Q: What does GGA-PBEsol give for Ni<sub>5</sub>In<sub>4</sub>Sn in Cm?
A: The volume of the unit cell (Z = 2) is 324.2 Å³ and the volume per atom is 16.21 Å³.

Task: estimate the r2SCAN+rVV10 result for Ti<sub>2</sub>GeSe in Pmma.
Answer: volume of the unit cell (Z = 2) 141.7 Å³ and volume per atom 17.71 Å³

Task: estimate the GGA-PBEsol result for LiRu<sub>3</sub>C in Pm-3m.
Answer: volume of the unit cell (5 atoms) 62.42 Å³

Q: What does GGA-PBE give for face-centered cubic metallic silver?
A: The volume of the unit cell (4 atoms) is 71.01 Å³.

Task: estimate the r2SCAN+rVV10 result for Cd<sub>3</sub>TeO<sub>5</sub> in P2<sub>1</sub>.
Answer: volume of the unit cell 985.7 Å³ and number of atoms in the cell 72

Task: estimate the GGA-PBEsol result for chalcopyrite lithium gallium ditelluride.
Answer: volume of the unit cell (Z = 4) 469.7 Å³

Q: What does r²SCAN give for Mn<sub>5</sub>CoGa<sub>2</sub> in P-4m2?
A: The volume of the unit cell is 109.1 Å³ and the number of formula units Z is 1.

Task: estimate the optB88-vdW result for LuBS3 in C2/m.
Answer: volume of the unit cell 349.5 Å³ and number of atoms in the cell 20

Q: What does GGA-PBE give for Cd<sub>2</sub>AsH in P4/mmm?
A: The volume of the unit cell is 76.30 Å³ and the number of formula units Z is 1.

Task: estimate the RPBE result for InAl in R-3m.
Answer: volume of the unit cell (hexagonal axes, 6 atoms) 137.3 Å³

Task: estimate the SG4 result for Rh<sub>2</sub>Pd<sub>3</sub> in R-3m.
Answer: volume of the unit cell (hexagonal axes) 211.4 Å³, number of atoms in the cell 15 and volume per atom 14.09 Å³

Q: What does GGA-PBE give for caesium lithium molybdate (CsLiMoO<sub>4</sub>) in Cm?
A: The volume of the unit cell (Z = 4) is 653.8 Å³.

Q: What does GGA-PBEsol give for Ga<sub>3</sub>B<sub>5</sub>In<sub>4</sub>P<sub>8</sub>As<sub>4</sub> in C2?
A: The volume of the unit cell (48 atoms) is 880.5 Å³ and the volume per atom is 18.34 Å³.

Q: What does r2SCAN+D3(BJ)-ATM give for YScAl2N4 in C2/m?
A: The volume of the unit cell is 169.7 Å³ and the number of atoms in the cell is 16.

Q: What does r²SCAN give for Mg3ZnSi2O8 in Cm?
A: The volume of the unit cell (28 atoms) is 244.8 Å³.

Task: estimate the MACE-MPA-0 (machine-learned potential) result for Ga4PAsSb2 in I-4.
Answer: volume of the unit cell 409.1 Å³ and number of formula units Z 2

Task: estimate the r2SCAN+U result for K2Na4Co2O5 in P42/mnm.
Answer: volume of the unit cell 407.9 Å³, number of formula units Z 2 and volume per atom 15.69 Å³

Q: What does GGA-PBEsol give for In<sub>3</sub>GaAs<sub>3</sub>Bi in Cm?
A: The volume of the unit cell (Z = 2) is 464.5 Å³.

Q: What does r²SCAN give for low-cristobalite AlPO4 in C2221?
A: The volume of the unit cell (24 atoms) is 352.6 Å³.

Q: What does r²SCAN give for rock-salt stannous sulfide?
A: The volume of the unit cell (Z = 4) is 196.4 Å³.

Task: estimate the r²SCAN result for Hg<sub>2</sub>Nb<sub>2</sub>O<sub>7</sub> in I4<sub>1</sub>md.
Answer: volume of the unit cell 579.0 Å³ and number of atoms in the cell 44

Task: estimate the HSE06+D3 result for BaGeOTeSe in P2<sub>1</sub>2<sub>1</sub>2<sub>1</sub>.
Answer: volume of the unit cell 539.0 Å³ and number of atoms in the cell 20

Task: estimate the r2SCAN+rVV10 result for TaNBr<sub>2</sub> in Imm2.
Answer: volume of the unit cell 187.4 Å³ and number of atoms in the cell 8

Q: What does PET-OMAD-S (machine-learned potential) give for Hg<sub>2</sub>Zn<sub>2</sub>Se<sub>3</sub>Te in Pm?
A: The volume of the unit cell is 214.6 Å³ and the number of formula units Z is 1.

Task: estimate the r2SCAN+rVV10 result for Na2SrPdBi4 in P4/nmm.
Answer: volume of the unit cell 446.7 Å³ and number of formula units Z 2

Task: estimate the CHGNet 0.3.0 (machine-learned potential) result for NiAs-type nickel sulphide.
Answer: volume of the unit cell (Z = 2) 53.18 Å³

Q: What does rev-vdW-DF2 give for GeSb<sub>2</sub>Se<sub>2</sub>Te<sub>2</sub> in R3m?
A: The volume of the unit cell (hexagonal axes, Z = 3) is 598.3 Å³.

Task: estimate the r2SCANh result for TlLa<sub>15</sub>AcIr<sub>15</sub>O<sub>48</sub> in P1.
Answer: volume of the unit cell 1025 Å³ and number of formula units Z 1

Q: What does GGA-PBE give for TaVN<sub>2</sub> in Amm2?
A: The volume of the unit cell (Z = 4) is 158.3 Å³.

Q: What does r²SCAN give for Mo<sub>3</sub>NbO<sub>8</sub> in P2/m?
A: The volume of the unit cell is 139.1 Å³ and the number of formula units Z is 1.

Task: estimate the PET-OMat-S (machine-learned potential) result for LaPt<sub>4</sub>NiGa<sub>2</sub> in R-3m.
Answer: volume of the unit cell (hexagonal axes, 24 atoms) 423.2 Å³

Task: estimate the SevenNet-0 (machine-learned potential) result for MoPt in Pmma.
Answer: volume of the unit cell 61.93 Å³, number of formula units Z 2 and volume per atom 15.48 Å³